{"formula": "Sr2AgBiS4", "sg": "Cmmm", "xc": "DFT-r2SCAN", "volume of the unit cell (16 atoms) [Å³]": 403.2}
{"formula": "GaHfF₇", "sg": "C2/m, #12", "xc": "DFT-r2SCAN", "volume of the unit cell (Z = 4) [Å³]": 424.8}
{"formula": "ScAlO3", "sg": "R3c", "xc": "DFT-PBEsol", "volume of the unit cell (hexagonal axes) [Å³]": 292.6, "number of atoms in the cell": 30, "volume per atom [Å³]": 9.752}
{"formula": "Si₃Sn₂Ge", "sg": "Cm, #8", "xc": "DFT-PBE", "volume of the unit cell [Å³]": 627.6, "number of atoms in the cell": 24}
{"formula": "Ta4Au", "sg": "Fmmm", "xc": "DFT-PBEsol", "volume of the unit cell [Å³]": 349.1, "number of formula units Z": 4}
{"formula": "Pd₈B₃C", "sg": "P422, #89", "xc": "DFT-PBEsol", "volume of the unit cell (12 atoms) [Å³]": 138.3}
{"formula": "Ga4AlP2As3", "sg": "I-4m2", "xc": "DFT-PBEsol", "volume of the unit cell [Å³]": 432.8, "number of formula units Z": 2}
{"formula": "LiAlSeBr₂", "sg": "Cc, #9", "xc": "DFT-r2SCAN", "volume of the unit cell (Z = 4) [Å³]": 552.8, "volume per atom [Å³]": 27.64}
{"formula": "Sn2SSe3", "sg": "P-1", "xc": "rev-vdW-DF2", "volume of the unit cell (12 atoms) [Å³]": 313.9, "volume per atom [Å³]": 26.15}
{"formula": "CoAuSn4", "sg": "P4/mmm", "xc": "PET-OMat-S (machine-learned potential)", "volume of the unit cell (Z = 1) [Å³]": 137.3}
{"formula": "Hf₄Co₇Ge₆", "sg": "Im3̄m, #229", "xc": "DFT-r2SCAN", "volume of the unit cell (34 atoms) [Å³]": 474.6}
{"formula": "AgPbSbTe₃", "sg": "P3m1, #156", "xc": "r2SCANh", "volume of the unit cell (Z = 1) [Å³]": 184.1}
{"formula": "Ti₃IrSi₄", "sg": "Pm, #6", "xc": "PET-OMat-S (machine-learned potential)", "volume of the unit cell (8 atoms) [Å³]": 116.3, "volume per atom [Å³]": 14.53}
{"formula": "K2NiF4-type Rb2ZnF4", "sg": "I4/mmm", "xc": "DFT-r2SCAN", "volume of the unit cell [Å³]": 233.5, "number of atoms in the cell": 14}
{"formula": "Zr4FeGa", "sg": "P4/mcc", "xc": "PET-OMat-S (machine-learned potential)", "volume of the unit cell [Å³]": 237.1, "number of atoms in the cell": 12}
{"formula": "Ge₄SeSTe₂", "sg": "P2/m, #10", "xc": "MACE-MPA-0 (machine-learned potential)", "volume of the unit cell [Å³]": 193.0, "number of formula units Z": 1}
{"formula": "AgAu₃O₄", "sg": "P1̄, #2", "xc": "DFT-r2SCAN", "volume of the unit cell [Å³]": 251.7, "number of formula units Z": 2}
{"formula": "WTiC", "sg": "R3m, #160", "xc": "DFT-PBEsol", "volume of the unit cell (hexagonal axes, Z = 3) [Å³]": 111.9, "volume per atom [Å³]": 12.43}
{"formula": "Ta₂NbIr₃Ga₃", "sg": "Amm2, #38", "xc": "DFT-PBEsol", "volume of the unit cell [Å³]": 275.1, "number of atoms in the cell": 18}
{"formula": "Zr₂VRh", "sg": "P4/mmm, #123", "xc": "DFT-PBEsol", "volume of the unit cell (4 atoms) [Å³]": 69.05}
{"formula": "rock-salt RbF", "xc": "DFT-PBEsol", "volume of the unit cell [Å³]": 176.5, "number of atoms in the cell": 8}
{"formula": "KBa", "sg": "P3̄m1, #164", "xc": "DFT-r2SCAN", "volume of the unit cell [Å³]": 287.0, "number of atoms in the cell": 4}
{"formula": "NiBeB", "sg": "Pnma, #62", "xc": "DFT-r2SCAN", "volume of the unit cell [Å³]": 92.64, "number of atoms in the cell": 12, "volume per atom [Å³]": 7.720}
{"formula": "RbLiTcCl₆", "sg": "P3̄1c, #163", "xc": "r2SCAN+rVV10", "volume of the unit cell [Å³]": 504.9, "number of formula units Z": 2}